With r2SCAN+rVV10, we obtain for a random alloy of CdSnAs1.5P0.5 [I-42d] an average Cd–As nearest-neighbor distance of 2.64 Å, an average Cd–P nearest-neighbor distance of 2.57 Å, an average Sn–As nearest-neighbor distance of 2.61 Å and an average Sn–P nearest-neighbor distance of 2.53 Å. Calculations on Cs2KMg2Br7 [I4/mmm] with r2SCAN+rVV10 shifted to the HSE06 gap yield an absorption threshold for vertical transitions at α = 1 μm⁻¹ of 4.88 eV, a theoretical optical absorption onset relative to Eg of 0.39 eV, an absorption threshold for vertical transitions at α = 10 μm⁻¹ of 6.23 eV, an optical absorption coefficient for vertical transitions at a wavelength of 589 nm of 0.00 per μm and an ideal solar conversion efficiency of a 0.5 micron thick PV cell without phonon-assisted absorption of 0.0 %. Calculations on LaAuO₂ [R3̄m, rhombohedral] (+0.5% biaxial strain in the (0001) plane) with HSE06 yield a theoretical minimum direct band gap of 3.807 eV, a strain energy of 0.497 meV atom⁻¹ and a mean in-plane stress σ∥ (positive = tensile) of 0.820 GPa. With PBEsol, we obtain for the (110) surface of Cu2HfSe3 [C2/m] (7.5 Å film) a surface energy σ of 0.6 J/m2. Calculations on Sc2ZrPdPt2 [C2/c] with r2SCAN yield a mean atomic volume of 19 Å^3/atom. Calculations on Na₃CrZr₂S₆ [C2/m, monoclinic] with r2SCAN yield a NN Cr–S separation of 2.48 Å, a NN Zr–S separation of 2.58 Å and a NN Na–S separation of 2.80 Å. With r2SCAN, we obtain for Dy(SeO₃)Cl [Pnma, orthorhombic] a bulk modulus K of 44 GPa. With PET-MAD-S 1.6 (machine-learned potential), we obtain for AlBAsSb [Pmm2, orthorhombic] (+1% biaxial strain in the (001) plane) a strain energy of 1.591 meV atom⁻¹ and a mean in-plane stress σ∥ (positive = tensile) of 1.221 GPa. With r2SCAN+D4, we obtain for 1T-ZrTe2 [P-3m1] a mean atomic volume of 32 Å^3/atom. Calculations on NbIr4Al5 [P4/mmm] with r2SCAN yield a real part of the dielectric constant at a wavelength of 633 nm of -0.13 and an imaginary part of the dielectric constant at a wavelength of 633 nm of 18. With r2SCAN, we obtain for Nb₂Rh₅Ga [Pbam, orthorhombic] a ρλ along the worst axis of 72.7 ×10⁻¹⁶ Ω m². With PBEsol, we obtain for HfMoS3Te [P3m1] (on the lattice of TiMoS3Te) an electronic density of states near the Fermi level (within about 0.2 eV) of 0.287 states/eV per atom.